Computed values

r2SCAN gives PtPdSb (space group F-43m) a unit cell volume (Z = 4) of 237.8 Å³.
r2SCAN gives Ba2PH (space group P4/nmm) a unit cell volume (8 atoms) of 220.8 Å³.
PBEsol gives cubic barium tin oxide (space group Pm-3m) a unit-cell volume (5 atoms) of 70.34 Å³.
MACE-MPA-0 (machine-learned potential) predicts that CrMo2N3 (space group Cmc2_1) has a conventional cell volume (Z = 4) of 227.1 Å³.
PBEsol predicts that ZnMgSSe (space group P6_3mc) has a volume of the unit cell of 180.2 Å³, a number of atoms in the cell of 8 and a volume per atom of 22.52 Å³.
r2SCAN predicts that MnCoLiO4 (space group Imma) has a unit cell volume (Z = 4) of 257.9 Å³.
r2SCAN+rVV10 predicts that K5I4Br (space group Immm) has a unit-cell volume of 827.4 Å³ and a number of formula units Z of 2.
r2SCAN predicts that AgPdNi2Sc4 (space group R-3m) has a cell volume V (hexagonal axes, Z = 3) of 415.2 Å³.
PBEsol gives ZnTa2Ti3 (space group Cmmm) a volume of the conventional unit cell of 196.0 Å³, a number of atoms in the cell of 12 and a volume per atom of 16.33 Å³.
r2SCAN gives TaNaS3 (space group Cmcm) a unit cell volume (Z = 4) of 389.2 Å³.
LDA gives GaAlIn2O6 (space group R3) a unit cell volume (hexagonal axes) of 320.4 Å³ and a number of formula units Z of 3.
rev-vdW-DF2 predicts that BiGe2InTe5 (space group P3m1) has a conventional cell volume (9 atoms) of 271.3 Å³.